Simulation summary

* RbScInTe<sub>3</sub> [P2<sub>1</sub>/m]: r2SCAN+rVV10 E<sub>f</sub> -1.07 eV/atom
* Ca<sub>2</sub>In<sub>17</sub> [R-3m]: r2SCAN In–In nearest-neighbor distance 2.85 Å, nearest-neighbour Ca–In distance 3.49 Å
* MnOSe [Pnma], at 300 K: r2SCAN+rVV10 lattice contribution to the thermal conductivity 30 W/m·K, monoisotopic lattice thermal conductivity 31 W/m·K, phonon thermal conductivity for a grain size of 100 nm 14 W/m·K, thermal diffusivity due to phonons 13 mm²/s, volumetric specific heat at constant volume 2.24 MJ/(m³ K), heat-capacity-weighted anharmonic linewidth-to-frequency ratio in percent 0.71
* CdI2-type VI2 [P-3m1], +3% uniaxial strain along [1-100]: GAM calculated band gap 0.81 eV
* BiGaO<sub>3</sub>(010) slab [Pmc2<sub>1</sub>], 11.8 Å film: r2SCAN calculated E<sub>g</sub> (direct) 2.324 eV
* beta-pyrochlore CsOs<sub>2</sub>O<sub>6</sub>: r2SCAN+rVV10, corrected for spin-orbit coupling E<sub>f</sub> -1.40 eV/atom
* La2Ni4Al3 [Cmce]: r2SCAN electric field gradient V<sub>zz</sub> at La 10.2 ×10²¹ V/m², η of the EFG at La 0.11, La quadrupolar coupling magnitude 50.8 MHz, La NQR frequency ν<sub>NQR</sub> (highest line) 10.9 MHz
* K<sub>3</sub>TlBi<sub>2</sub>Se<sub>6</sub> [C2/m]: r2SCAN+rVV10 formation energy relative to the convex hull 35 meV atom⁻¹, cohesive energy 3.06 eV/atom, crystallographic density D<sub>x</sub> 5.69 g cm⁻³, formation enthalpy with spin-orbit coupling -0.797 eV/atom
* ScTeCl [Pmmn]: r2SCAN+rVV10 electric field gradient V<sub>zz</sub> at Sc 1.78 ×10²¹ V/m², η of the EFG at Sc 0.47, Sc quadrupolar coupling magnitude 9.46 MHz, Sc NQR frequency ν<sub>NQR</sub> (highest line) 1.98 MHz, electric field gradient V<sub>zz</sub> at Te 5.63 ×10²¹ V/m², η of the EFG at Te 0.82
* SnPO3F [P21/c], interstitial Sn, in the growth that favours it most: r2SCAN+rVV10 with HSE06 band edges midgap formation energy 2.64 eV
* TaWMo<sub>2</sub>S<sub>8</sub> [P3m1]: r2SCAN+D3(BJ) bulk elastic modulus 60 GPa
* Zn<sub>2</sub>O(SO<sub>4</sub>) [C2/m], (001) surface, outermost layer O, subsurface S, from the bulk band edges: HSE06 surface electron affinity χ 4.16 eV